* osmium/gallium nitride (10-10) interface: r2SCAN with HSE06 band edges (remark: this method failed its lab check) electron barrier 1.42 eV, hole barrier 1.74 eV